{"compound": "Cr3Si", "space_group": "Pm-3n", "method": "PBE+D3", "unit-cell volume [Å³]": 89.20, "number of formula units Z": 2, "volume per atom [Å³]": 11.15}
{"compound": "trigonal Pb2Ba", "space_group": "No. 164", "method": "vdW-DF2", "unit-cell volume (3 atoms) [Å³]": 127.4}
{"compound": "orthorhombic Al2CuPt", "space_group": "No. 67", "method": "PET-OMat-S (machine-learned potential)", "unit-cell volume [Å³]": 224.8, "number of atoms in the cell": 16, "volume per atom [Å³]": 14.05}
{"compound": "ZrNbC2", "space_group": "R3m", "method": "PBEsol", "unit-cell volume (hexagonal axes, 12 atoms) [Å³]": 145.3}